Calculated properties

ordered CaPd2Ga1.5Al0.5 (P-4m2) / r2SCAN / energy width ΔE of the hyperbolic window: 0.00 eV / mean imaginary dielectric constant ε₂ due to interband transitions at wavelengths of 800 to 2500 nm: 45
CaPd4Ga2Al (R-3m) / r2SCAN / energy width ΔE of the hyperbolic window: 0.00 eV / mean imaginary dielectric constant ε₂ due to interband transitions at wavelengths of 800 to 2500 nm: 23
CaAu2Zn10 (Fmmm) / r2SCAN / energy width ΔE of the hyperbolic window: 0.00 eV / mean imaginary dielectric constant ε₂ due to interband transitions at wavelengths of 800 to 2500 nm: 64
Mg2Ag7Sn2Bi (Cmmm) / r2SCAN / energy width ΔE of the hyperbolic window: 0.00 eV / mean imaginary dielectric constant ε₂ due to interband transitions at wavelengths of 800 to 2500 nm: 40
AgAuBi (P4/nmm) / r2SCAN / energy width ΔE of the hyperbolic window: 0.00 eV / mean imaginary dielectric constant ε₂ due to interband transitions at wavelengths of 800 to 2500 nm: 54
Ag5Sb3 (Cmmm) / r2SCAN / energy width ΔE of the hyperbolic window: 0.00 eV / mean imaginary dielectric constant ε₂ due to interband transitions at wavelengths of 800 to 2500 nm: 48
Y3Ni4In7 (C2/m) / r2SCAN / energy width ΔE of the hyperbolic window: 0.00 eV / mean imaginary dielectric constant ε₂ due to interband transitions at wavelengths of 800 to 2500 nm: 46
Sr2HfPt4Ga3 (P-4m2) / r2SCAN / energy width ΔE of the hyperbolic window: 0.00 eV / mean imaginary dielectric constant ε₂ due to interband transitions at wavelengths of 800 to 2500 nm: 37
ScAgBi2 (P4/nmm) / r²SCAN+rVV10 / energy width ΔE of the hyperbolic window: 0.00 eV / mean imaginary dielectric constant ε₂ due to interband transitions at wavelengths of 800 to 2500 nm: 34
FeTi6N4 (Cmcm) / r2SCAN / energy width ΔE of the hyperbolic window: 0.00 eV / mean imaginary dielectric constant ε₂ due to interband transitions at wavelengths of 800 to 2500 nm: 37
Mg3Rh2Ag (Cmmm) / r2SCAN / energy width ΔE of the hyperbolic window: 0.00 eV / mean imaginary dielectric constant ε₂ due to interband transitions at wavelengths of 800 to 2500 nm: 36
Ag6Zn6Ga (P6/mmm) / r2SCAN / energy width ΔE of the hyperbolic window: 0.00 eV / mean imaginary dielectric constant ε₂ due to interband transitions at wavelengths of 800 to 2500 nm: 64
La2Ir3GaGe4 (P-4m2) / r2SCAN / energy width ΔE of the hyperbolic window: 0.00 eV / mean imaginary dielectric constant ε₂ due to interband transitions at wavelengths of 800 to 2500 nm: 34
In3Ga4Ge2 (P-62m) / r2SCAN / energy width ΔE of the hyperbolic window: 0.00 eV / mean imaginary dielectric constant ε₂ due to interband transitions at wavelengths of 800 to 2500 nm: 95
RhTi2Se4 (C2/m) / r2SCAN / energy width ΔE of the hyperbolic window: 0.00 eV / mean imaginary dielectric constant ε₂ due to interband transitions at wavelengths of 800 to 2500 nm: 30
Y3Au2Cd3 (P-62m) / r2SCAN / energy width ΔE of the hyperbolic window: 0.00 eV / mean imaginary dielectric constant ε₂ due to interband transitions at wavelengths of 800 to 2500 nm: 31
Ba2Ag3InGa4 (P-4m2) / r2SCAN / energy width ΔE of the hyperbolic window: 0.00 eV / mean imaginary dielectric constant ε₂ due to interband transitions at wavelengths of 800 to 2500 nm: 35
MgHfTi (Cmcm) / r2SCAN / energy width ΔE of the hyperbolic window: 0.00 eV / mean imaginary dielectric constant ε₂ due to interband transitions at wavelengths of 800 to 2500 nm: 38
Sc4Ir3In (P4/mmm) / r2SCAN / energy width ΔE of the hyperbolic window: 0.00 eV / mean imaginary dielectric constant ε₂ due to interband transitions at wavelengths of 800 to 2500 nm: 39
La3Au4Si2 (C2/m) / r2SCAN / energy width ΔE of the hyperbolic window: 0.00 eV / mean imaginary dielectric constant ε₂ due to interband transitions at wavelengths of 800 to 2500 nm: 32
Sr2FeGa3 (P63/mmc) / r2SCAN / energy width ΔE of the hyperbolic window: 0.00 eV / mean imaginary dielectric constant ε₂ due to interband transitions at wavelengths of 800 to 2500 nm: 45
Pt3Ga2Ge (P21/m) / r2SCAN / energy width ΔE of the hyperbolic window: 0.00 eV / mean imaginary dielectric constant ε₂ due to interband transitions at wavelengths of 800 to 2500 nm: 31
Ba2PdIn2 (C2/m) / r2SCAN / energy width ΔE of the hyperbolic window: 0.00 eV / mean imaginary dielectric constant ε₂ due to interband transitions at wavelengths of 800 to 2500 nm: 28
Mg3Rh4Sn4 (Immm) / r2SCAN / energy width ΔE of the hyperbolic window: 0.00 eV / mean imaginary dielectric constant ε₂ due to interband transitions at wavelengths of 800 to 2500 nm: 39